Computed values

Formula  Symmetry  Method  Result
MgV₃O₄  #12  r2SCAN  conventional cell volume (Z = 2) 155.2 Å³; volume per atom 9.700 Å³
Sr2Ni2SnSi3  Cm  PBEsol  conventional cell volume 615.0 Å³; number of atoms in the cell 32